Computed values

DFT (PBEsol) predicts that ZnHgTe2 (space group P3m1) has a unit cell volume of 124.8 Å³ and a number of formula units Z of 1.

DFT (PBE) predicts that SnHf2O6 (space group P-3m1) has a unit cell volume of 99.50 Å³ and a number of atoms in the cell of 9.

r2SCAN meta-GGA predicts that AlNi2Mg2 (space group Immm) has a unit cell volume of 150.7 Å³ and a number of atoms in the cell of 10.

SCAN+rVV10 predicts that Sc2SiO (space group R-3m) has a unit cell volume (hexagonal axes, 12 atoms) of 175.1 Å³ and a volume per atom of 14.60 Å³.

r2SCAN meta-GGA predicts that Re8W4TiTa (space group Amm2) has a unit cell volume (28 atoms) of 431.6 Å³ and a volume per atom of 15.42 Å³.

DFT-LDA gives brucite MgH2O2 (space group P-3m1) a unit cell volume of 36.95 Å³, a number of formula units Z of 1 and a volume per atom of 7.390 Å³.

r2SCAN meta-GGA predicts that Cs2AgInI6 (space group Fm-3m) has a unit cell volume (Z = 4) of 1688 Å³.

r2SCAN+D3(BJ) gives ReMoTiS6 (space group Cm) a unit cell volume of 322.3 Å³ and a number of atoms in the cell of 18.

revPBE predicts that simple cubic Ge has a unit cell volume (1 atom) of 20.27 Å³.

DFT (PBEsol) gives NiSr2BaO4 (space group C2/c) a unit cell volume (Z = 4) of 512.5 Å³ and a volume per atom of 16.02 Å³.

HSE06 hybrid DFT predicts that Ga2ZnAg2 (space group P-3m1) has a unit cell volume of 91.80 Å³, a number of formula units Z of 1 and a volume per atom of 18.36 Å³.

r2SCAN meta-GGA gives SnZn2Zr2 (space group P63/mmc) a unit cell volume of 208.1 Å³, a number of formula units Z of 2 and a volume per atom of 20.81 Å³.